DFT results

1. magnesium orthosilicate (Fddd), (010) face, film thickness 11.6 Å: HLE17 surface ionization energy 8.9 eV
2. titanium vanadium tungsten silicide TiV2WSi8 (P2), v_V⁰ center (10-fold site), 36-atom supercell, referenced to the pure elements: SOGGA (remark: doubtful: it includes the strain energy of another functional's geometry) formation energy 3.4 eV
3. intermetallic Fe8Co (I4/mmm): r2SCAN meta-GGA wavelength (dip in reflectance) 400 nm, reflectance (dip in reflectance) 47 %
4. Pb2Hg2SSeTe2 (Cmm2): revTPSS (remark: doubtful: it includes the strain energy of another functional's geometry) formation energy -0.1 eV per atom
5. sodium chromium fluoride NaCrF6 (P-1): r2SCAN+U shifted to the HSE06 gap onset of direct absorption at 1 per μm 2.92 eV, calculated onset above band gap 0.11 eV, onset of direct absorption at 10 per μm 4.58 eV, direct absorption at 589 nm 0.00 per μm, efficiency of an ideal solar cell 0.5 μm thick by direct absorption 2.9 %
6. rock-salt PbTe (Fm-3m): revPBE+D3 lattice constant a 6.440 Å [observed: a = 6.46 Å (single crystal, 300 K)]
7. InAgTeS (Cc), V_Te center: HSE06 hybrid DFT transition level above valence band (+2/0) 0.32 eV, transition level below conduction band (+2/0) 0.83 eV
8. intermetallic Ti3Ni2Pd3 (Immm): r2SCAN meta-GGA net magnetic moment 0.0 μB per atom